r2SCAN gives Y2SbTe (space group Imma) a unit cell volume (32 atoms) of 948.8 Å³ and a volume per atom of 29.65 Å³.
MEAM (force field) predicts that CrMn2Ni (space group P4/mmm) has a unit cell volume of 47.86 Å³ and a number of atoms in the cell of 4.
r2SCAN predicts that URh6Si4 (space group P-6m2) has a unit cell volume of 159.1 Å³, a number of atoms in the cell of 11 and a volume per atom of 14.46 Å³.
PBEsol predicts that Ra3CaO4 (space group Cmmm) has a unit cell volume of 328.0 Å³, a number of formula units Z of 2 and a volume per atom of 20.50 Å³.
r2SCAN+rVV10 gives HgAu2S2 (space group I-42d) a unit cell volume of 1043 Å³ and a number of atoms in the cell of 40.
PBEsol predicts that KLiCdSe2 (space group I-4m2) has a unit cell volume of 251.4 Å³ and a number of formula units Z of 2.
r2SCAN gives MnSe2O5 (space group C2/c) a unit cell volume (Z = 4) of 452.5 Å³ and a volume per atom of 14.14 Å³.
r2SCAN+rVV10 predicts that SiTe2 (silicon ditelluride) (space group C222) has a unit cell volume of 619.4 Å³, a number of formula units Z of 6 and a volume per atom of 34.41 Å³.
r2SCAN+rVV10 gives CrRu3 (space group P-6m2) a unit cell volume (Z = 1) of 51.83 Å³.
PBE gives AlIn3O6 (space group R3) a unit cell volume (hexagonal axes, 30 atoms) of 357.7 Å³.
vdW-DF-C09 predicts that LaC3O6H3 (space group R3m) has a unit cell volume (hexagonal axes, 39 atoms) of 406.8 Å³.
HSE06 gives Lu3ZnGa3Si2O14 (space group P321) a unit cell volume of 267.0 Å³ and a number of atoms in the cell of 23.
r2SCAN predicts that RhTi3Se6 (space group R-3) has a unit cell volume (hexagonal axes, Z = 3) of 609.6 Å³.
r2SCAN+rVV10 gives HgTi2N2Cl4 (space group P2_1/c) a unit cell volume (Z = 2) of 368.6 Å³ and a volume per atom of 20.48 Å³.
MACE-MPA-0 (machine-learned potential) predicts that TaNbCN (space group P4/mmm) has a unit cell volume (Z = 1) of 44.30 Å³.
AM05 predicts that NiCu2 (space group I4/mmm) has a unit cell volume (6 atoms) of 65.59 Å³.